r2SCAN+SOC gives Na(H2SeO3)(HSeO3) (Pc, No. 7) a valence spin splitting of 0.00 meV and a conduction spin splitting of 7 meV.